DFT results

| crystal | space group | system | functional | result |
|---|---|---|---|---|
| ordered AgGa0.5Al0.5Se2 | I-4 | antisite Ag on the Ga sublattice | r²SCAN+rVV10 with HSE06 band edges | unpaired-spin count for q = 0 2; unpaired-spin count for q = -1 1; unpaired-spin count for q = -2 0.00 |
| Ge2SiS4 | P21/c | Ge on Si's site | r²SCAN+rVV10 with HSE06 band edges | unpaired-spin count for q = +1 1; unpaired-spin count for q = 0 0.00; unpaired-spin count for q = -2 0.00 |